First-principles data

AlBNP in #156, 15 GPa by M06-2X → theoretical band gap E_g 4.1 eV
NaU(SO4)2·H2O in #154 by HSE06 → theoretical band gap E_g 3.4 eV
ThGeS4 in I41/amd by HSE06 → theoretical band gap E_g 1.9 eV
Rh8Ge in #139, biaxially strained by +3% in the (110) plane by HISS → theoretical band gap E_g 0.0 eV
Sr2P2Se6 in #14 by HSE06 → theoretical band gap E_g 3.2 eV
Rb3Bi2PaO9 in #164 by HSE06 → theoretical band gap E_g 0.9 eV
Cu2CaSiSSe3 in #8 by HSE06 → theoretical band gap E_g 2.4 eV
C16H11ClO in #1, biaxially strained by -0.5% in the (001) plane by r2SCAN+D3(BJ) → theoretical band gap E_g 2.4 eV